{"formula": "Cr4O3F9", "sg": "P1", "xc": "r²SCAN+U", "shear modulus of elasticity [GPa]": 55.1, "E [GPa]": 122, "Poisson's ratio": 0.10, "theoretical density [g cm⁻³]": 3.92, "modulus of hydrostatic compression [GPa]": 45.3, "universal elastic anisotropy (AU)": 2.3}